Rb3PuF7 (space group Cm)
functional: r2SCAN+U
energy above hull: 3 meV/atom
density: 4.49 g/cm³

Rb₂NaVBr₆ (space group Fm3̄m)
functional: r2SCAN+U+rVV10
energy above hull: 15 meV/atom
density: 3.91 g/cm³

Na₃Cu₂SbO₆ (space group C2/m)
functional: r2SCAN
elastic constant (C44): 54.2 GPa
elastic constant (C55): 52.3 GPa
elastic constant (C66): 63.5 GPa
elastic constant (C15): 27.6 GPa
elastic constant (C25): 9.1 GPa
elastic constant (C35): 17.1 GPa

Cu3TaSe3S (space group R3m), at 300 K
functional: r2SCAN
cubic forces at classical thermal displacements percent of harmonic: 18
four phonon percent of heat carrying phonons scattering: 10
tunnelling percent of conductivity: 1